DFT results

MnFePd in #107 by r2SCAN meta-GGA (remark: not the ground state) → magnetic moment 7.27 μB per formula unit
TlEuI3 in #63 by GGA-PBE → magnetic moment 7.0 μB/formula unit
Si(OH)F3 (trifluorosilanol) in #20 by r2SCAN meta-GGA → magnetic moment per formula unit 0.00 μB
TiV2MoO6 in #146 by MS-B86bl (remark: doubtful; other calculations of this phase find no net moment) → total spin moment per formula unit 2.0 μB
PrSCl in #129 by TASK (remark: another spin order may be lower) → net magnetic moment 2.00 μB per formula unit
K2MgPd2 in #11 by r2SCAN meta-GGA → total magnetic moment 0.00 μB per formula unit
GeSb2Te5 in #62 by r2SCAN+rVV10 → magnetic moment 0.00 μB per formula unit
Ca2NBr (calcium nitride bromide) in #166 by r2SCAN+rVV10 → total spin moment per formula unit 0.00 μB
Cs2SrPu2O7 in #39 by r2SCAN+U → total magnetic moment 0.00 μB per formula unit
Na5Sn2 in R-3m by r2SCAN meta-GGA → magnetic moment 0.00 μB/formula unit
Hf4ZrMnSb2 in #140 by r2SCAN meta-GGA → magnetic moment 1.8 μB/formula unit
Ca4Al3CrSiBO14 in P1 by r2SCAN+U → magnetic moment 2.00 μB per formula unit
Ir2ZnSi in #123 by r2SCAN meta-GGA → net magnetic moment 0.00 μB/formula unit
Mn3InGaAl in #6 by GGA-PBEsol (remark: another spin order may be lower) → magnetic moment 7.47 μB/formula unit
AgBa2IO6 in #225 by GGA-PBE → total magnetic moment 0.00 μB per formula unit
V2Fe2Co in #36 by r2SCAN meta-GGA → magnetic moment 3.03 μB/formula unit
K4SiO4 (potassium orthosilicate) in #15 by r2SCAN meta-GGA → total magnetic moment 0.00 μB/formula unit
MoNbTi2O8 in #12 by GGA-PBEsol (remark: another spin order may be lower) → net moment 1.84 μB per formula unit
AcOsSi3 in I4mm by r2SCAN meta-GGA → total spin moment per formula unit 0.00 μB
Rb2Gd4Cu4S9 in #12 by r2SCAN meta-GGA → magnetic moment per formula unit 0.00 μB
Ni2V2O7 (nickel pyrovanadate) in #12 by r2SCAN+rVV10 → magnetic moment 0.00 μB/formula unit
CdSn2O5 in Cmcm by r2SCAN+rVV10 → total magnetic moment 0.00 μB per formula unit
MnGa4 in Im-3m by r2SCAN meta-GGA → magnetic moment per formula unit 0.00 μB
NaCaAu2As2 in #187 by r2SCAN meta-GGA → net moment 0.00 μB per formula unit
Mg3Be4P4S in #166 by r2SCAN+rVV10 → total spin moment 0.00 μB/formula unit
Na4O(OH)2 in #139 by r2SCAN+rVV10 → magnetic moment 0.00 μB per formula unit
SrMgO2 in Pnma by HSE06 hybrid DFT → net magnetic moment per formula unit 0.00 μB
ZrO2(CO2) in C2 by r2SCAN+rVV10 → net moment per formula unit 0.00 μB
Hf3Pd4Ge4 in #71 by r2SCAN meta-GGA → total spin moment per formula unit 0.00 μB
Ba2CoZnO2S2 in #156 by LDA+U (remark: another spin order may be lower) → total magnetic moment per formula unit 3.00 μB
MnBBiO in #26 by GGA-PBEsol → total spin moment 0.00 μB per formula unit
ZrReFe in #38 by r2SCAN meta-GGA → total magnetic moment 0.00 μB per formula unit